Computed values

orthorhombic WIr₂ [Pbcm, #57] was studied in r2SCAN, where its magnetic moment per formula unit equals 0.00 μB. Within r2SCAN, tetragonal Pb₂OF₂ [P4₂/nmc, #137] is found to have a magnetic moment per formula unit of 0.00 μB.